Calculated properties

formula & symmetry & method & result \\
\hline
zinc selenide & - & r2SCAN & cell volume (8 atoms) 182.1 Å³ \\
CuFe$_3$O & Pm$\bar{3}$m & PBEsol & cell volume 53.10 Å³; number of atoms in the cell 5 \\
cobalt chloride & P$\bar{3}$m1 & LDA+U & unit cell volume 57.93 Å³; number of atoms in the cell 3 \\
trigonal selenium & P3$_1$21 & r²SCAN+D3(BJ) & unit cell volume (3 atoms) 81.04 Å³; volume per atom 27.01 Å³ \\
Ag2HgSiSTe3 & Cm & SevenNet-0 (machine-learned potential) & volume of the unit cell 484.6 Å³; number of atoms in the cell 16 \\
GaCdNi$_4$Ti$_2$ & P4/mmm & r2SCAN & unit cell volume 105.9 Å³; number of formula units Z 1 \\
Ru$_5$Co$_4$Nb & P4/mmm & PBEsol & conventional cell volume (Z = 1) 125.1 Å³ \\
In2Sb2SeS & Pm & PET-MAD-S 1.6+D3(BJ) (machine-learned potential) & conventional cell volume 188.3 Å³; number of atoms in the cell 6 \\